First-principles data

With DFT (PBEsol), we obtain for ordered MnAlSi₀.₅Ge₀.₅ (Imma, orthorhombic) a Si–neighbour distance averaged over the 9 closest atoms of 2.560 Å.